Within r2SCAN meta-GGA, Sr$_{16}$Sn$_{7}$PoO$_{32}$ in P2/m is found to have a conventional cell volume (56 atoms) of 850.1 Å³ and a volume per atom of 15.18 Å³.
ZnAlInO$_{4}$ in Imma was studied in GGA-PBEsol, where its conventional cell volume equals 310.0 Å³ and its number of atoms in the cell equals 28.
Within r2SCAN meta-GGA, GeO2 in I4/m is found to have a cell volume V of 1420 Å³, a number of atoms in the cell of 144 and a volume per atom of 9.860 Å³.
BaZnGaSn$_{2}$ in I$\bar{4}$m2 was studied in r2SCAN meta-GGA, where its volume of the unit cell (10 atoms) equals 269.0 Å³.
Hg$_{2}$SeTe in R3m was studied in Stillinger-Weber (force field), where its unit cell volume (hexagonal axes) equals 1480 Å³ and its number of formula units Z equals 12.
Within SevenNet-0 (machine-learned potential), WTaAl2 in Cmmm (remark: doubtful: it relaxed to a cell whose proportions differ from the given one's by over 8%) is found to have a conventional cell volume of 129.1 Å³, a number of atoms in the cell of 8 and a volume per atom of 16.14 Å³.
ScFe$_{3}$Ge$_{2}$ in P6/mmm was studied in r2SCAN meta-GGA, where its volume of the conventional unit cell (Z = 1) equals 87.18 Å³.
Within SCAN+rVV10, WPt3S8 in P-3m1 is found to have a unit cell volume (Z = 1) of 227.6 Å³.
Within HSE12s, BeCd$_{3}$Se$_{2}$Te$_{2}$ in Pmm2 is found to have a unit cell volume of 228.6 Å³, a number of formula units Z of 1 and a volume per atom of 28.57 Å³.
Within r2SCAN+rVV10, cristobalite-type BPO$_{4}$ is found to have a unit cell volume of 123.4 Å³ and a number of atoms in the cell of 12.
Within rev-vdW-DF2, SnMoSe$_{4}$ in P2/m is found to have a volume of the unit cell (6 atoms) of 140.9 Å³.
InGa2AlAs4 in Pmm2 was studied in r2SCAN+D3(BJ)-ATM, where its unit cell volume equals 190.8 Å³ and its number of atoms in the cell equals 8.
Li$_{2}$BiSbSe$_{4}$ in P2/m was studied in r2SCAN meta-GGA, where its cell volume equals 190.2 Å³ and its number of atoms in the cell equals 8.
monoclinic ZrO2 in P21/c was studied in GGA-PBE, where its cell volume equals 144.2 Å³ and its number of atoms in the cell equals 12.
Within PBEsol+D3(BJ), LiCa$_{2}$AgI$_{6}$ in R3 is found to have a conventional cell volume (hexagonal axes, 30 atoms) of 979.9 Å³.
Within r2SCAN+rVV10, Zn$_{2}$MnGa$_{2}$N$_{5}$ in P1 is found to have a cell volume V of 111.9 Å³ and a number of formula units Z of 1.